Q: What does WC give for Cs2TeCl4I2 in I4/mmm, no. 139?
A: The unit cell volume (Z = 2) is 651.5 Å³ and the volume per atom is 36.20 Å³.

Q: What does r2SCAN give for GaGdO2 in Pmmn, no. 59?
A: The unit cell volume is 147.6 Å³ and the number of atoms in the cell is 8.

Q: What does EAM (force field) give for face-centered cubic copper?
A: The unit cell volume (4 atoms) is 47.24 Å³.

Q: What does MACE-MPA-0 (machine-learned potential) give for TiCu2Ga in Fm-3m?
A: The unit cell volume (Z = 4) is 219.4 Å³.

Task: estimate the SOGGA result for Ta4Pd3Pt in Fmm2.
Answer: unit cell volume (32 atoms) 503.1 Å³

Q: What does r2SCAN give for Nb4B in Pmc2_1, no. 26?
A: The unit cell volume (Z = 8) is 615.6 Å³ and the volume per atom is 15.39 Å³.

Task: estimate the r2SCAN+D3(BJ) result for TiMo2S3Se3 in Cm.
Answer: unit cell volume 351.6 Å³ and number of atoms in the cell 18

Q: What does r2SCAN give for AlRe3 in Fm-3m, no. 225?
A: The unit cell volume is 230.6 Å³, the number of formula units Z is 4 and the volume per atom is 14.41 Å³.

Task: estimate the r2SCAN+rVV10 result for SnRb2TeO6 in P-31c, no. 163.
Answer: unit cell volume 327.4 Å³ and number of formula units Z 2

Task: estimate the rev-vdW-DF2 result for TiTaTe4 in P-3m1.
Answer: unit cell volume (6 atoms) 159.7 Å³

Task: estimate the PET-OMAD-S (machine-learned potential) result for Sn2CuAu in C2/m, no. 12.
Answer: unit cell volume 488.9 Å³ and number of formula units Z 6

Task: estimate the CAM-B3LYP result for chalcopyrite TlAgSe2 in I-42d, no. 122.
Answer: unit cell volume (16 atoms) 473.1 Å³